Computed values

compound & symmetry & theory & result \\
\hline
monoclinic C9H11MnN9O2 & C2/c & r2SCAN+rVV10 & G-modulus 7.3 GPa; E 19.2 GPa; Poisson's ratio σ 0.32; crystallographic density Dx 1.80 g/cc; incompressibility K 17.2 GPa; universal anisotropy index A^U 2.7 \\
TaNb5Sn2 & P-4m2 & DFT (r2SCAN) & worst-axis ρ0λ 12.9 ×10⁻¹⁶ Ω m² \\